Simulation summary

crystal & space group & method & remark & B/G & longitudinal wave speed c$_L$ [km s⁻¹] & shear wave velocity [km s⁻¹] & average sound speed v$_{avg}$ [km s⁻¹] & Debye temperature (Θ$_D$) [K] & κ$_L$,min [W/(m K)] \\
\hline
Pd$_6$AgAu$_2$ & C2/m & r²SCAN & metallic, and in good metals electrons carry most of the heat & 3.70 & 4.12 & 1.84 & 2.07 & 246 & 0.69 \\
UTcC$_2$ & Pnma & r²SCAN & metallic, and in good metals electrons carry most of the heat & 1.90 & 6.01 & 3.34 & 3.72 & 480 & 1.3 \\
Ir$_2$HfAl & P4/mmm & r²SCAN & metallic, and in good metals electrons carry most of the heat & 2.14 & 4.89 & 2.63 & 2.93 & 352 & 0.92 \\
SrBi$_2$O$_4$ & I4$_1$ & r²SCAN & - & 3.33 & 3.19 & 1.48 & 1.66 & 186 & 0.48 \\
Mg$_4$SnN$_4$ & P-1 & r²SCAN & - & 1.68 & 7.30 & 4.21 & 4.67 & 597 & 1.6 \\
Ba$_2$MgPt$_2$In$_3$ & Cm & r²SCAN & metallic, and in good metals electrons carry most of the heat & 1.91 & 3.12 & 1.73 & 1.93 & 192 & 0.41 \\
Ta$_2$Rh$_6$B & Fm-3m & r²SCAN & metallic, and in good metals electrons carry most of the heat & 2.39 & 5.71 & 2.96 & 3.32 & 412 & 1.1 \\
NiCo$_3$Te$_8$ & R-3m & r2SCAN+rVV10 & metallic, and in good metals electrons carry most of the heat & 3.13 & 2.95 & 1.40 & 1.57 & 163 & 0.39 \\
MnFe$_4$B$_2$P & I4/mcm & r²SCAN & metallic, and in good metals electrons carry most of the heat & 1.59 & 7.09 & 4.15 & 4.60 & 641 & 1.9 \\
RhInGa & Pnma & r²SCAN & metallic, and in good metals electrons carry most of the heat & 2.61 & 4.63 & 2.33 & 2.61 & 304 & 0.79 \\
MnSbSe$_3$ & Pnma & r2SCAN+rVV10 & metallic, and in good metals electrons carry most of the heat & 2.25 & 3.29 & 1.74 & 1.94 & 201 & 0.45 \\
C$_9$H$_{13}$NOS$_2$ & P2$_1$/m & r2SCAN+rVV10 & - & 2.11 & 3.58 & 1.93 & 2.15 & 305 & 0.94 \\
Nb$_2$O$_2$F$_3$ & C2/c & r²SCAN & - & 1.95 & 5.96 & 3.29 & 3.67 & 465 & 1.3 \\
Ta$_2$RhSe$_6$ & C2/m & r2SCAN+rVV10 & metallic, and in good metals electrons carry most of the heat & 1.86 & 2.95 & 1.65 & 1.83 & 194 & 0.44 \\
cubic GdCu$_5$ & - & r²SCAN & metallic, and in good metals electrons carry most of the heat & 3.38 & 4.27 & 1.97 & 2.22 & 272 & 0.77 \\
Nb$_2$CrCo$_3$ & R-3m & r²SCAN & metallic, and in good metals electrons carry most of the heat & 2.25 & 5.74 & 3.03 & 3.39 & 428 & 1.2 \\
La$_2$SiO$_5$ & C2/c & r²SCAN & - & 1.64 & 5.04 & 2.93 & 3.25 & 388 & 0.98 \\
NaMnSb & P4/nmm & r²SCAN & - & 1.55 & 3.66 & 2.15 & 2.39 & 244 & 0.52 \\
La$_4$IrIn$_3$ & P4/mmm & r²SCAN & metallic, and in good metals electrons carry most of the heat & 2.76 & 3.21 & 1.58 & 1.78 & 173 & 0.38 \\
C$_2$H$_7$O$_2$N$_3$ & P-1 & r2SCAN+rVV10 & - & 2.22 & 5.04 & 2.67 & 2.98 & 453 & 1.5 \\
LaPt$_2$Ga$_5$ & Immm & r²SCAN & metallic, and in good metals electrons carry most of the heat & 2.37 & 4.12 & 2.14 & 2.40 & 269 & 0.67 \\
Mg$_2$Sb & I4/mmm & r²SCAN & metallic, and in good metals electrons carry most of the heat & 2.40 & 4.41 & 2.28 & 2.56 & 266 & 0.61 \\
Ti5MoSn2 & I4/mmm & r²SCAN & metallic, and in good metals electrons carry most of the heat & 2.42 & 5.46 & 2.82 & 3.16 & 362 & 0.91 \\
Y$_7$Cu$_2$Te$_2$ & Imm2 & r²SCAN & metallic, and in good metals electrons carry most of the heat & 1.87 & 4.31 & 2.41 & 2.68 & 265 & 0.56 \\